{"formula": "Mg2SiTe4", "sg": "I-42m", "xc": "r2SCAN+rVV10 shifted to the HSE06 gap", "no(589 nm)": 2.69, "c-axis refractive index at 589 nm": 2.62}
{"formula": "Li3Fe(BO3)2", "sg": "P-1", "xc": "r2SCAN+U shifted to the HSE06 gap", "n (λ = 589 nm, E at 38° to c)": 1.65, "589 nm refractive index along an indicatrix axis inclined at 50° to b": 1.76, "refractive index at 589 nm in a direction 22° from the a axis": 1.79}